First-principles data

Formula & Space group & Method & Mass-specific isochoric heat capacity at 298 K [kJ/(kg K)] \\
\hline
Sr2TeI2 & P-3m1 & r2SCAN+rVV10 & 0.220 \\
B1 O20 P5 Sr6 & I$\bar{4}$c2 & r²SCAN & 0.529 \\
Ga1 In1 S1 Se3 Zn1 & P1 & r2SCAN+rVV10 & 0.315 \\
defect chalcopyrite zinc gallium selenide & I$\bar{4}$ & r²SCAN & 0.316 \\
B1 S3 Tb1 & Pna2$_{1}$ & r²SCAN & 0.383 \\
Na2S2O8 & P-1 & r²SCAN & 0.841 \\
Ca$_{2}$ZnBiAs (calcium zinc bismuth arsenide) & P2$_{1}$/m & r2SCAN+rVV10 & 0.279 \\
gallium(III) sulfide (Ga$_{2}$S$_{3}$) & I4$_{1}$md & r2SCAN+rVV10 & 0.468 \\
BeS & R3m & r²SCAN & 0.875 \\
ordered CaSe$_{0.8}$S$_{0.2}$ & Immm & r2SCAN+rVV10 & 0.430 \\
Ca$_{2}$MoF$_{8}$ (calcium molybdenum fluoride) & C2/m & r2SCAN+U & 0.700 \\
B2 O25 S6 Zn4 & P$\bar{3}$ & r²SCAN & 0.649 \\